Calculated properties

Bi3S2Sb3Se4Te3 [P1]
functional: B3LYP
remark: doubtful: it includes the strain energy of another functional's geometry
mixing enthalpy with respect to P-1 Bi6Se4S2Te3 and P-1 Sb6Se4S2Te3: 2.967 meV/atom